Simulation summary

Q: What does PBE+D3(BJ) give for a nanosheet of platinum disulphide [P-3m1] (1 layer)?
A: The energy of cleavage is 0.58 J/m^2.